[Meep, on r2SCAN with the gap of HSE06] Zr2Os3Sb2 (R3m): polarization extinction ratio (PER) of the wire grid at 365 nm = 50.3 dB, optical transmission through the wire-grid polarizer (WGP) at 365 nm = 58 %
[Meep, on r2SCAN with the gap of VASP's G0W0 from r2SCAN] Mn3O7Zn (R-3, #148), gap: G0W0, wavelength: 365, period: 100, width: 30, height: 150: polarization extinction ratio (PER) of the wire grid at 365 nm = 2.2 dB, optical transmission through the wire-grid polarizer (WGP) at 365 nm = 93 %
[Meep, on r2SCAN with the gap of HSE06] As4FeOs (P2/m, #10): polarization extinction ratio (PER) of the wire grid at 365 nm = 30.6 dB, optical transmission through the wire-grid polarizer (WGP) at 365 nm = 49 %